cadmium indium telluride (Cd₇In₂Te₁₀) (No. 5) was studied in r2SCAN+rVV10, where its net moment equals 0.00 μB/formula unit.
Within DFT (r2SCAN), Li₄Ga₃H₁₂(BH₄) (No. 6) is found to have a net moment of 0.00 μB/formula unit.
Within DFT (r2SCAN), MoAl₃ intermetallic (No. 12) is found to have a net moment of 0.00 μB/formula unit.
Within DFT (r2SCAN), Si₃N₄ (No. 10) is found to have a net moment of 0.00 μB/formula unit.
Within DFT (r2SCAN), Ba₅PdAg intermetallic (No. 11) is found to have a net moment of 0.00 μB/formula unit.
Within DFT (r2SCAN), β-MnGa₂S₄ is found to have a net moment of 0.00 μB/formula unit.
Within r2SCANh, europium tungsten oxide (Eu₂W₃O₁₂) (No. 15) is found to have a net moment of 12.00 μB/formula unit.
terbium silver antimonide (TbAgSb₂) (No. 129) was studied in DFT (r2SCAN) (remark: 4f moments left out), where its net moment equals 0.00 μB/formula unit.